formula  symmetry  case  theory  result
ZrFe₃  P6₃/mmc  (101̄0)-oriented surface  RPBE  DFT-RPBE adsorption energy E_ads of H -0.81 eV; DFT-RPBE adsorption energy E_ads of Cl -2.39 eV; RPBE adsorption energy difference E_ads(H) − E_ads(Cl) 1.57 eV
1:2 ordered perovskite Ba₃MgTa₂O₉  -  n-type carriers  r2SCAN with spin–orbit coupling  thermopower at room temperature for a doping level of 1e+18 cm⁻³ -476 μV K⁻¹; thermopower at room temperature for a doping level of 1e+19 cm⁻³ -284 μV K⁻¹; thermopower at room temperature for a doping level of 1e+20 cm⁻³ -130 μV K⁻¹; thermopower at room temperature for a doping level of 1e+21 cm⁻³ -74 μV K⁻¹
ordered SrTe₀.₇₅S₀.₂₅  P2/c  -  r2SCAN+rVV10  C44 33.4 GPa; C55 33.8 GPa; C66 26.1 GPa; C15 -11.0 GPa; C25 10.6 GPa; C35 0.0 GPa
CaLaGa  P6₃/mmc  -  DFT-r2SCAN  ε″ (interband, 3 eV) 9.0; ε″ (interband, 5 eV) 6.7